trigonal ordered In₀.₅Al₀.₅P (No. 156) | MS2 | conventional cell volume (4 atoms) 91.77 Å³
spinel cadmium indium selenide | SevenNet-l3i5 (machine-learned potential) | cell volume 1550 Å³ | number of formula units Z 8
orthorhombic ordered Nb₀.₂₅Ta₀.₇₅Si (No. 25) | DFT-LDA | unit-cell volume (8 atoms) 122.5 Å³
ZrHfN2 (Pmma) | r²SCAN+D3(BJ) | cell volume 93.71 Å³ | number of formula units Z 2
CaAl (I4/mmm) | DFT (r2SCAN) | conventional cell volume (Z = 8) 412.3 Å³
rhombohedral Bi₂(CN₂)₃ (No. 167) | DFT (r2SCAN) | unit cell volume (hexagonal axes, 66 atoms) 1191 Å³
tetragonal Rb₃NbO₈ (No. 121) | DFT (PBEsol) | volume of the unit cell (Z = 2) 398.6 Å³ | volume per atom 16.61 Å³
tetragonal UAu₂Si₂ (No. 139) | MACE-MPA-0 (machine-learned potential) | volume of the conventional unit cell (Z = 2) 185.7 Å³ | volume per atom 18.57 Å³
monoclinic Y₄HfC₃N₂ (No. 8) | GAM | unit-cell volume (20 atoms) 300.7 Å³
orthorhombic IrNiGeSi (No. 31) | DFT (PBEsol) | unit cell volume (8 atoms) 110.2 Å³
TaCu (Pnma) | rev-vdW-DF2 | conventional cell volume (Z = 4) 119.7 Å³
triclinic LiCuInAlTe₃S (No. 1) | PET-OMAD-S+D3(BJ) (machine-learned potential) | cell volume V 204.6 Å³ | number of formula units Z 1 | volume per atom 25.57 Å³
tetragonal TaTiRh₄Al₆ (No. 139) | DFT (PBEsol) | volume of the unit cell 338.5 Å³ | number of formula units Z 2
hexagonal Zr₂CN (No. 194) | DFT (r2SCAN) | cell volume (8 atoms) 103.4 Å³ | volume per atom 12.92 Å³
orthorhombic CuPbAlAs₂ (No. 47) | PBE+D3(BJ) | cell volume (5 atoms) 128.6 Å³ | volume per atom 25.72 Å³
tetragonal Au₃Ag (No. 139) | DFT (r2SCAN) | cell volume (8 atoms) 139.7 Å³
monoclinic Re₂GaC (No. 12) | DFT (r2SCAN) | unit cell volume 200.9 Å³ | number of formula units Z 4
cubic Laves phase HfMo₂ | DFT (r2SCAN) | cell volume V (Z = 8) 430.6 Å³
B2 CoFe (No. 221) | DFT (PBEsol) | conventional cell volume 21.92 Å³ | number of atoms in the cell 2
La3FeSn (P4mm) | DFT (PBEsol) | volume of the conventional unit cell 137.7 Å³ | number of atoms in the cell 5
CsCl-type LiAg (No. 221) | DFT (PBEsol) | unit cell volume (Z = 1) 30.07 Å³
LiRh2B2 (Fddd) | DFT (r2SCAN) | unit cell volume (Z = 8) 537.2 Å³
tetragonal CuMnAs (P4/nmm) | DFT (PBE) | unit cell volume (Z = 2) 87.20 Å³
Sn2C3Si3 (P3m1) | DFT-LDA | cell volume V (Z = 1) 130.7 Å³
cubic TaRuCoGa (No. 216) | OFR2 | volume of the conventional unit cell 219.2 Å³ | number of atoms in the cell 16
Na2AmAtO6 (R-3) | DFT (r2SCAN) | volume of the conventional unit cell (hexagonal axes, 30 atoms) 419.4 Å³
Ag2CdGeS3Se (Cm) | DFT (r2SCAN) | unit cell volume 380.4 Å³ | number of formula units Z 2
orthorhombic potassium ferrite (No. 61) | revPBE | cell volume (Z = 16) 1071 Å³ | volume per atom 16.74 Å³
cubic barium fluoride (No. 225) | rVV10 | volume of the conventional unit cell (12 atoms) 239.6 Å³
tetragonal MnFe₄ (No. 139) | OFR2 | cell volume 108.9 Å³ | number of atoms in the cell 10
cubic BaPtPb (No. 198) | DFT (r2SCAN) | cell volume V 385.8 Å³ | number of atoms in the cell 12
ScAgTiSeS3 (C2/m) | DFT (PBEsol) | unit cell volume (28 atoms) 574.1 Å³